[HSE] La2BeO4 [No. 62]: κ_L along the highest-κ_L direction (BTE, HSE06, 300 K) = 5.66 W/mK